Calculated properties

MnGe2O5 (P-1) / DFT-r2SCAN (remark: not the ground state) / unit cell volume (Z = 2): 171.2 Å³
MgIr2Ge (Fm-3m) / DFT-r2SCAN / unit cell volume: 225.4 Å³ / number of atoms in the cell: 16
tetradymite-type Sb2SeTe2 / PBE+D3(BJ) / unit cell volume (hexagonal axes, 15 atoms): 445.3 Å³
CrRhSbO6 (P42nm) / r2SCAN+U / unit cell volume (Z = 2): 191.7 Å³ / volume per atom: 10.65 Å³
TlSc2IO8 (Cmmm) / DFT-r2SCAN / unit cell volume: 297.6 Å³ / number of formula units Z: 2 / volume per atom: 12.40 Å³
SeOF2 (Pca21) / r2SCAN+rVV10 / unit cell volume (16 atoms): 245.8 Å³
Cs2WO3(TeO3) (P21/m) / DFT-HSE06 / unit cell volume: 460.6 Å³ / number of atoms in the cell: 20
MgTaNbO6 (P42nm) / DFT-PBEsol / unit cell volume: 204.7 Å³ / number of formula units Z: 2 / volume per atom: 11.37 Å³
La2ZnGa10 (I4/mmm) / DFT-r2SCAN / unit cell volume (Z = 2): 515.1 Å³ / volume per atom: 19.81 Å³
CaBe(CO3)2 (C2) / DFT-HSE06 / unit cell volume (Z = 2): 218.2 Å³
GaIn3AlN5 (R3m) / GFN1-xTB (tight binding) / unit cell volume (hexagonal axes): 460.9 Å³ / number of formula units Z: 3
Ca2CuO3 (Immm) / r2SCAN+rVV10 / unit cell volume: 147.1 Å³ / number of formula units Z: 2